Calculated properties

W10CuAg (Immm) by HISS -> cell volume V 376.2 Å³, number of formula units Z 2
MgYAuGa (F-43m) by MACE-MPA-0 (machine-learned potential) -> cell volume 331.3 Å³, number of atoms in the cell 16
Mg3Au (P42/mnm) by r2SCAN -> cell volume 356.2 Å³, number of formula units Z 4
Al3PAsSb (P3m1) by PBE+D3 -> cell volume 145.6 Å³, number of atoms in the cell 6
Rb2Mg3GeP4 (C222) by PBEsol+D3(BJ) -> unit cell volume (20 atoms) 467.8 Å³
NaLiAs2Se4 (Pc) by r2SCAN+rVV10 -> unit cell volume 381.6 Å³, number of formula units Z 2
Pd2Pt3Te (C2/m) by r2SCAN -> volume of the conventional unit cell 196.9 Å³, number of formula units Z 2
KNaO (Cmce) by Hartree-Fock -> cell volume (Z = 8) 480.0 Å³
Pb5Se4Te (P3m1) by SevenNet-l3i5 (machine-learned potential) -> cell volume V 771.7 Å³, number of atoms in the cell 20
LaRu2As2 (I4/mmm) by BEEF-vdW -> unit cell volume 193.8 Å³, number of formula units Z 2, volume per atom 19.38 Å³
CsY8Zr2Co2Ni6Bi8Te4 (Pm) by r2SCAN+rVV10 -> unit-cell volume (Z = 1) 822.1 Å³, volume per atom 26.52 Å³
Ta8BP3 (P422) by r2SCAN -> volume of the unit cell 180.0 Å³, number of formula units Z 1